DFT results

GGA-PBEsol predicts that In5P2Sb3 (space group No. 160) has a conventional cell volume (hexagonal axes) of 920.4 Å³ and a number of formula units Z of 3. AM05 gives rubidium gold bromide (Rb3AuBr2) (space group No. 139) a conventional cell volume (Z = 2) of 515.4 Å³. MS-PBEl predicts that lithium manganese carbide (LiMn3C) (space group No. 221) (remark: doubtful) has a conventional cell volume of 59.18 Å³ and a number of atoms in the cell of 5. optB88-vdW predicts that molybdenum cobalt phosphide (Mo4CoP) (space group No. 97) has a conventional cell volume (Z = 2) of 168.6 Å³.